1. zinc-blende GaN (F-43m): LDA volume of the unit cell 92.11 Å³, number of atoms in the cell 8
2. V3Zn6Al2Ga (C2/m): r2SCAN cell volume 329.2 Å³, number of atoms in the cell 24
3. CsBa (C2/m): PET-MAD-S 1.6 (machine-learned potential) conventional cell volume 1369 Å³, number of atoms in the cell 16
4. Ti4InAlC2 (P-6m2): r2SCAN unit cell volume (8 atoms) 115.5 Å³